orthorhombic Ti₁₂In₃Sb in Pmmm by r²SCAN -> n(Ti 3d) per atom summed over filled states 2.9, barycentre of the filled part of the Ti 3d band referenced to the Fermi energy -1.23 eV, n(In 5s) per atom summed over filled states 1.2, barycentre of the filled part of the In 5s band referenced to the Fermi energy -6.42 eV, n(In 5p) per atom summed over filled states 2.9, barycentre of the filled part of the In 5p band referenced to the Fermi energy -2.38 eV
tetragonal La₂Ir₄CuP₃ in P-4m2 by r²SCAN -> n(La 5d) per atom summed over filled states 2.3, barycentre of the filled part of the La 5d band referenced to the Fermi energy -3.42 eV, n(La 4f) per atom summed over filled states 0.2, barycentre of the filled part of the La 4f band referenced to the Fermi energy -2.36 eV, n(Ir 5d) per atom summed over filled states 7.9, barycentre of the filled part of the Ir 5d band referenced to the Fermi energy -3.53 eV
orthorhombic NaCeCuTe₃ in Cmcm by r2SCAN+rVV10 -> n(Ce 5d) per atom summed over filled states 2.3, n(Ce 4f) per atom summed over filled states 1.1, barycentre of the filled part of the Ce 4f band referenced to the valence band edge E_v -0.60 eV, n(Cu 3d) per atom summed over filled states 9.8, barycentre of the filled part of the Cu 3d band referenced to the valence band edge E_v -2.09 eV, n(Te 5s) per atom summed over filled states 1.7
tetragonal TmBi₂O₄I in P4/mmm by r²SCAN -> n(Tm 5d) per atom summed over filled states 1.1, barycentre of the filled part of the Tm 5d band referenced to the valence band edge E_v -3.50 eV, n(Bi 6s) per atom summed over filled states 1.7, barycentre of the filled part of the Bi 6s band referenced to the valence band edge E_v -8.71 eV, n(Bi 6p) per atom summed over filled states 1.5, barycentre of the filled part of the Bi 6p band referenced to the valence band edge E_v -3.83 eV
rhombohedral SrPdAgIn in R3m by r²SCAN -> n(In 5p) per atom summed over filled states 2.6, barycentre of the filled part of the In 5p band referenced to the Fermi energy -2.28 eV
ZrNb2Mn3 in P4/mmm by r²SCAN -> n(Zr 4d) per atom summed over filled states 3.2, barycentre of the filled part of the Zr 4d band referenced to the Fermi energy -1.76 eV, n(Nb 4d) per atom summed over filled states 4.4, barycentre of the filled part of the Nb 4d band referenced to the Fermi energy -2.29 eV, n(Mn 3d) per atom summed over filled states 5.7, barycentre of the filled part of the Mn 3d band referenced to the Fermi energy -2.34 eV
Ti2BiSb in Pbcm by r²SCAN -> n(Ti 3d) per atom summed over filled states 2.9, barycentre of the filled part of the Ti 3d band referenced to the Fermi energy -1.78 eV, n(Bi 6s) per atom summed over filled states 1.7, barycentre of the filled part of the Bi 6s band referenced to the Fermi energy -11.34 eV, n(Bi 6p) per atom summed over filled states 3.7, barycentre of the filled part of the Bi 6p band referenced to the Fermi energy -2.91 eV
YMnCuGe2 in I-4m2 by r²SCAN -> n(Y 4d) per atom summed over filled states 2.1, barycentre of the filled part of the Y 4d band referenced to the Fermi energy -2.80 eV, n(Mn 3d) per atom summed over filled states 5.7, barycentre of the filled part of the Mn 3d band referenced to the Fermi energy -3.06 eV, n(Cu 3d) per atom summed over filled states 9.7, barycentre of the filled part of the Cu 3d band referenced to the Fermi energy -3.54 eV
orthorhombic NaZnSiO₃(OH) in P2₁2₁2₁ by r²SCAN -> n(Zn 3d) per atom summed over filled states 9.9, barycentre of the filled part of the Zn 3d band referenced to the valence band edge E_v -3.78 eV, n(H 1s) per atom summed over filled states 0.4, barycentre of the filled part of the H 1s band referenced to the valence band edge E_v -6.83 eV, n(Si 3p) per atom summed over filled states 0.9, barycentre of the filled part of the Si 3p band referenced to the valence band edge E_v -4.07 eV
tetragonal Sr₂MgCu₃Ga₄ in P-4m2 by r²SCAN -> n(Cu 3d) per atom summed over filled states 9.7, barycentre of the filled part of the Cu 3d band referenced to the Fermi energy -3.09 eV, n(Ga 4s) per atom summed over filled states 1.5, barycentre of the filled part of the Ga 4s band referenced to the Fermi energy -6.08 eV, n(Ga 4p) per atom summed over filled states 2.8, barycentre of the filled part of the Ga 4p band referenced to the Fermi energy -2.12 eV
rhombohedral SiAsTe₃ in R-3 by r2SCAN+rVV10 -> n(Te 5s) per atom summed over filled states 1.8, barycentre of the filled part of the Te 5s band referenced to the valence band edge E_v -11.23 eV, n(Te 5p) per atom summed over filled states 4.2, barycentre of the filled part of the Te 5p band referenced to the valence band edge E_v -2.83 eV
monoclinic ThZr₂F₁₂ in C2/m by r²SCAN -> n(Th 6d) per atom summed over filled states 1.1, barycentre of the filled part of the Th 6d band referenced to the valence band edge E_v -2.93 eV, n(Th 5f) per atom summed over filled states 0.5, barycentre of the filled part of the Th 5f band referenced to the valence band edge E_v -2.04 eV, n(Zr 4d) per atom summed over filled states 1.4, barycentre of the filled part of the Zr 4d band referenced to the valence band edge E_v -3.03 eV